DFT results

| compound | space group | theory | remark | result |
|---|---|---|---|---|
| VNiGa$_2$ | P4/mmm, No. 123 | PBEsol | - | K$_0$ 171 GPa |
| POF | P2$_1$, No. 4 | LDA | - | computed band-gap energy 3.78 eV |
| CuNb$_2$Sb$_3$ | P$\bar{4}$m2, No. 115 | PBEsol | - | elastic modulus C$_{33}$ 247.7 GPa; elastic modulus C$_{44}$ 86.66 GPa; ν$_{VRH}$ 0.246; polycrystalline longitudinal sound velocity 5.274 km/s; transverse elastic wave velocity in the polycrystal 3.059 km/s; Debye temperature from elastic wave velocities 376.7 K |
| NaCl-type TmN (100)/orthorhombic GeAsSe (001) heterojunction | - | r2SCAN+rVV10 with HSE06 band edges | 4f levels left out | valence band lineup (film measured from the substrate) 1.34 eV; conduction band lineup (film measured from the substrate) -0.000746 eV |